First-principles data

PET-MAD-S 1.6 (machine-learned potential) gives RbBrF₂ in No. 166 a volume of the conventional unit cell (hexagonal axes, Z = 3) of 323.8 Å³ and a volume per atom of 26.99 Å³.